Formula	Symmetry	Method	Result
C₁₂H₁₇ClN₂OS	P1̄	r2SCAN+rVV10	C45 0.8 GPa; C46 -0.5 GPa; C56 -2.0 GPa
NiPt₃Cu₂	P4/mmm	r2SCAN	C11 340 GPa; C12 146 GPa; C13 189 GPa; C33 249 GPa; C44 102 GPa; C66 65.2 GPa